Computed values

| formula | space group | case | functional | logarithmic mean energy of the phonons that couple in r2SCAN, with any correction for spin-orbit coupling [meV] | London penetration depth without defects in r2SCAN, with any correction for spin-orbit coupling [nm] | coherence length without defects in r2SCAN, with any correction for spin-orbit coupling [nm] | spread of the superconducting gap over the Fermi surface in r2SCAN, with any correction for spin-orbit coupling [%] | product of λ and the phonons' mean square energy in r2SCAN, with any correction for spin-orbit coupling [meV²] |
|---|---|---|---|---|---|---|---|---|
| AlOTi2 | P63/mmc | spin-orbit: if heavy | r²SCAN | 29.1 | 82 | 200 | 39 | 537 |